Calculated properties

formula, symmetry, theory, result
Nb₃Ni₂, "I4/mmm, tetragonal", DFT (r2SCAN), mean Bader charge (Nb) 0.43 e; mean Bader charge (Ni) -0.65 e
Cd₄Al₆O₁₂S, "I4̄3m, cubic", DFT (r2SCAN), mean Bader charge (Cd) 1.24 e; mean Bader charge (Al) 2.57 e; mean Bader charge (O) -1.62 e; mean Bader charge (S) -0.91 e
Na₂CrBr₄, "C2/m, monoclinic", r2SCAN+U+rVV10, mean Bader charge (Na) 0.87 e; mean Bader charge (Cr) 1.27 e; mean Bader charge (Br) -0.75 e
BaCoGa₆, "P4/mmm, tetragonal", DFT (r2SCAN), mean Bader charge (Ba) 1.14 e; mean Bader charge (Co) -0.32 e; mean Bader charge (Ga) -0.14 e